DFT results

1. Cd₄SSe₃ (space group Pmm2, no. 25): DD-PBE0 theoretical smallest direct gap 1.633 eV
2. MgFe₃Al₉ (space group C2/m, no. 12): r²SCAN ωp 3.25 eV, rms electron group velocity at EF 3.94 ×10⁵ m/s, product of resistivity and mean free path 22.0 ×10⁻¹⁶ Ω m², smallest intraband plasma frequency 3.06 eV, ħω_p (max) 3.42 eV, resistivity–mean free path product along the best axis 20.0 ×10⁻¹⁶ Ω m²
3. CuCr₄SnSe₈ (space group F-43m, no. 216): r²SCAN average QTAIM atomic volume of Cu 16.4 Å^3, average QTAIM atomic volume of Cr 10.9 Å^3, average QTAIM atomic volume of Sn 23.7 Å^3, average QTAIM atomic volume of Se 27.8 Å^3
4. Fe2Al9 (space group P21/c), neutral Al vacancy, site 2a at 0 0 0, Al-rich: r²SCAN ΔEf 1.58 eV
5. Al₃BC₃ (space group P6₃/mmc, no. 194): r²SCAN electronic dielectric constant 6.15, ionic permittivity 8.70, refractive index n 2.48, refractive index anisotropy (Δn) 0.514, R (below Eg) 0.181, optical polarizability 12.0 Å³ per formula unit
6. La₂Ag₂O₂TeSe (space group P4mm, no. 99): r2SCAN + SOC intrinsic S at 900 K -251 uV/K
7. Ca₂LaSbO₆ (space group P2₁/c, no. 14): r²SCAN electron–LO-phonon coupling constant αe 3.69, electron polaron binding energy Ep 201 meV, e⁻ polaron eff. mass 2.1 m_0, hole–LO-phonon Fröhlich coupling αh 5.69, mean energy of the longitudinal polar phonons 51 meV
8. VRh₃Ga₂ (space group P4/mmm, no. 123): r²SCAN elastic stiffness C11 368 GPa, elastic stiffness C12 96.6 GPa, elastic stiffness C13 180 GPa, elastic stiffness C33 298 GPa, elastic stiffness C44 116 GPa, elastic stiffness C66 83.8 GPa
9. SiTe₂ (space group C2/c, no. 15), temperature: 600, bands: hse06, carriers: electrons, doping: 19: phonons at Γ and the response to a field (r2SCAN+rVV10) AMSET input static dielectric constant ε0 11.1, ħω_po 21 meV
10. ThCCl (space group C2/m, no. 12): r2SCAN+rVV10 density 7.14 g/cm^3, energy relative to the most stable decomposition products -74 meV atom⁻¹, atomization energy per atom 6.61 eV/atom, total density of states (TDOS) at EF 0.37 per eV per atom
11. Ba₂Mg₄Sn₃Sb (space group P-4m2, no. 115): r²SCAN imaginary dielectric function ε2 (interband only) at 0.5 eV 11, imaginary dielectric function ε2 (interband only) at 0.75 eV 8.5, imaginary dielectric function ε2 (interband only) at 1 eV 4.9, imaginary dielectric function ε2 (interband only) at 1.25 eV 5.2, imaginary dielectric function ε2 (interband only) at 1.5 eV 8.6, imaginary dielectric function ε2 (interband only) at 2 eV 15
12. calcium ferrite-type MgAl2O4 (space group Pnma), Be on Al's site, site 4c at 0.09 0.25 0.9: r2SCAN with HSE06 band edges (remark: further charges may be stable) no-phonon line energy for electron trapping by the defect in charge state 0 5.28 eV, relaxation energy for electron capture in charge state 0 1.77 eV, average vibrational quantum for electron capture by a centre of charge 0 72 meV, lower limit of the Huang-Rhys parameter for electron capture at q = 0 24.5, classical electron capture barrier for charge state 0 1.74 eV, photoluminescence peak energy for radiative recombination of a conduction-band electron with the defect in charge state 0 3.51 eV
13. CaHAsO₄·H₂O (space group Pbcn, no. 60), native Ca interstitial, in the growth limit that most favours this defect: r2SCAN+rVV10 with HSE06 band edges (remark: further charges may be stable) energy of formation for net charge +2 with the electron chemical potential at the VBM -4.99 eV, energy of formation for net charge 0 with the electron chemical potential at the VBM 2.05 eV
14. SrZrSi₂O₇ (space group P2₁/c, no. 14): r²SCAN electron–LO-phonon coupling constant αe 8.79, hole–LO-phonon Fröhlich coupling αh 8.45, mean energy of the longitudinal polar phonons 66 meV
15. Rh₂InSi₂ (space group I4/mmm, no. 139): r²SCAN average QTAIM atomic volume of Rh 19.8 Å^3, average QTAIM atomic volume of In 18.4 Å^3, average QTAIM atomic volume of Si 10.1 Å^3
16. MgZnO₂ (space group P4/nmm, no. 129): r²SCAN ΔEf -2.25 eV/atom
17. Sc8N5 (space group R-3m): r²SCAN r2SCAN λ⟨ω²⟩ with spin-orbit correction where applied 502 meV², ω_log (r2SCAN, with any SOC correction) 33.4 meV
18. monoclinic ZrO₂, F hopping between interstitial positions, charge state -1: HSE06 (remark: The lowest form's or the saddle's largest moves, in the smaller cell and then in HSE06, add up to over 0.8 Å, so HSE06's value is less sure; this method missed its lab check) E_mig (within the (1 0 0) plane) 1.27 eV
19. CsHTe (space group P4/nmm, no. 129): HSE06 net magnetization 0.00 μB/atom
20. atacamite (Cu₂(OH)₃Cl): r²SCAN square root of the per-axis mean-square displacement (MSD) of Cu at 0 K 0.044 Å, square root of the per-axis mean-square displacement (MSD) of O at 0 K 0.060 Å, square root of the per-axis mean-square displacement (MSD) of H at 0 K 0.133 Å, square root of the per-axis mean-square displacement (MSD) of Cl at 0 K 0.061 Å
21. BaCaPd₂In₂ (space group P-3m1, no. 164): r²SCAN magnitude of the Ca quadrupole coupling constant 2.53 MHz, highest Ca NQR frequency 0.543 MHz, electric field gradient Vzz at Pd 4.32 ×10²¹ V/m², quadrupole asymmetry parameter for palladium 0.00, magnitude of the Pd quadrupole coupling constant 69.0 MHz, highest Pd NQR frequency 20.7 MHz
22. BiOF (space group Pnma, no. 62): r²SCAN energy separation between the two highest valence bands 0.00 eV
23. CaFeSbO₅ (space group C2/c, no. 15), (2 0 -1) surface plane: r2SCAN+U E_surf 1.32 J m⁻²
24. Pb4SSe2Te (space group P2/m), I substituting for Te, 1 in 4: GGA-PBEsol energy of substitution -0.02 eV
25. MnCr₂Se₄ (space group C2/m, no. 12), temp. 600 K: r²SCAN phonon thermal conductivity (κph) 2.1 W m-1 K-1, phonon thermal conductivity of the isotopically pure crystal 2.1 W m-1 K-1, κph with boundary scattering for 100 nm grains 1.8 W m-1 K-1, thermal diffusivity α (lattice only) 1.0 mm²/s, volumetric heat capacity at constant volume 1.99 MJ/(m³ K), heat-capacity-weighted anharmonic phonon linewidth as a percentage of frequency 3.2
26. Mg₂ZnS₃ (space group Cc, no. 9), Li substituting for Mg, Wyck. 4a, frac. coords. 0 0.08 0: r2SCAN with HSE06 band edges N_unpaired (q = +1) 0.00, N_unpaired (q = 0) 1, N_unpaired (q = -1) 0.00
27. LiSiF₅ (space group C2/c, no. 15), (1 1 -1) surface plane: r2SCAN+rVV10 E_surf 0.32 J m⁻²
28. β-Mg₂Si: r²SCAN K0 58 GPa; vs lab value: bulk modulus = 57 GPa
29. HfZrTiNi₂Pd₂As₄ (space group Pm, no. 6): r²SCAN density of states at the Fermi level with spin-orbit coupling 0.13 per eV per atom
30. RbBi (space group P21/c): r2SCAN+rVV10 elastic stiffness C46 -1.2 GPa
31. YCuOS (space group P4/nmm): r2SCAN shifted to the HSE06 gap long-wavelength refractive index 2.47, electronic dielectric constant 6.11, n(589 nm) 2.61, birefringence in the long-wavelength limit 0.105, refractive-index anisotropy at 589 nm 0.141, lowest photon energy with direct absorption coefficient α_dir ≥ 1 μm⁻¹ 2.78 eV
32. In₂BNP₂ (space group P3m1, no. 156), neutral interstitial O, 24-site supercell: r²SCAN DOS within ~0.4 eV of EF 0.076 states/eV per atom